Computed values

LuFe2 in P63/mmc / r²SCAN / mean Lu Bader volume: 14.7 Å3 / mean Fe Bader volume: 16.3 Å3